LiSc3O4 [I4/mmm]; r2SCAN+rVV10; conventional cell volume 164.3 Å³; number of formula units Z 2; volume per atom 10.27 Å³
Be$_{2}$Mn$_{2}$Al$_{3}$Rh$_{5}$Se$_{16}$ [P2/m, no. 10]; r2SCAN; conventional cell volume (Z = 1) 562.8 Å³
PdCu [Pnma]; PET-OMat-S (machine-learned potential); conventional cell volume (Z = 8) 218.7 Å³
potassium carbodiimide [I4/mmm, no. 139]; SevenNet-0 (machine-learned potential); conventional cell volume (Z = 2) 243.9 Å³
RaAu2SiS4 [I222]; r2SCAN; conventional cell volume (Z = 2) 409.1 Å³; volume per atom 25.57 Å³
ScCoNiB$_{2}$ [I-4m2, no. 119]; AM05; conventional cell volume (Z = 2) 99.11 Å³
CaPt$_{3}$Si$_{2}$ [P6/mmm, no. 191]; r2SCAN; conventional cell volume (6 atoms) 101.9 Å³
SnBi$_{2}$Te$_{4}$ [I-4m2, no. 119]; PBE; conventional cell volume 513.7 Å³; number of formula units Z 2
thallium indium diselenide [P6$_{3}$/mmc, no. 194]; r2SCAN+rVV10; conventional cell volume (Z = 2) 213.8 Å³
IrCu$_{2}$Al$_{4}$ [Cmmm, no. 65]; LDA; conventional cell volume (14 atoms) 195.1 Å³
NiCrP$_{2}$S$_{6}$ [P2$_{1}$, no. 4]; r2SCAN+rVV10; conventional cell volume 379.8 Å³; number of formula units Z 2
Zr$_{3}$PtB$_{3}$ [Cmcm, no. 63]; r2SCAN; conventional cell volume (Z = 4) 376.9 Å³
lithium orthoniobate [I-42m, no. 121]; PBEsol; conventional cell volume 180.9 Å³; number of formula units Z 2
GaB5N3As3 [Cm]; PET-OMAD-S (machine-learned potential); conventional cell volume (Z = 2) 289.0 Å³; volume per atom 12.04 Å³
Zr$_{2}$Cu$_{3}$In$_{2}$ [R-3m, no. 166]; HSE06; conventional cell volume (hexagonal axes, Z = 3) 391.2 Å³
KCaClBr$_{2}$ [Cmcm, no. 63]; HSE06; conventional cell volume 628.2 Å³; number of formula units Z 4